First-principles data

Within Eliashberg theory (on r2SCAN's linear response, with PBEsol's spin-orbit correction), Nb8AuIn in Cmmm (spin-orbit: if heavy) is found to have a T_c (isotropic Migdal–Eliashberg) of 7.5 K, a superconducting transition temperature from anisotropic Eliashberg theory in r2SCAN, including any correction for spin-orbit coupling of 7.9 K, an electron-phonon coupling parameter λ_el-ph of 1.02, a logarithmic moment ω_log of the Eliashberg spectral function at the r2SCAN level, after any spin-orbit correction of 11.0 meV, a γ (r2SCAN, with SOC correction if any) of 50.59 mJ/(mol K²) and a clean-limit London penetration depth (r2SCAN, with any spin-orbit correction) of 69 nm.